Simulation summary

At the r2SCAN level, Nd₂Ru₃Si₃ (P4/nmm, no. 129) shows a cell volume (Z = 2) of 295.8 Å³.